C10H10N4O6 (space group Fdd2, No. 43)
functional: r2SCAN+rVV10 shifted to the HSE06 gap
n∞: 1.76
ε∞: 3.10
refractive index n (λ = 589 nm): 1.80
optical birefringence (λ → ∞): 0.411
birefringence (λ = 589 nm): 0.455
reciprocal dispersive power: 24